First-principles data

r²SCANh predicts that triclinic Sr24W7SbO48 (#2) (remark: the magnetic order is undecided) has a magnetization M of 0.01 μB/atom.

r²SCAN+U gives trigonal AgZnFeF6 (#163) a magnetization M of 0.00 μB/atom.

r²SCAN+U predicts that ZnFe5O8 (I-4m2) has a magnetization M of 1.14 μB/atom. Experimentally, Zn0.5Fe2.5O4 (alloy, spinel, Fd-3m) has a saturation moment per atom of 0.829 μB.

r2SCAN meta-GGA gives tetragonal PdInTeO6 (#102) a magnetization M of 0.11 μB/atom.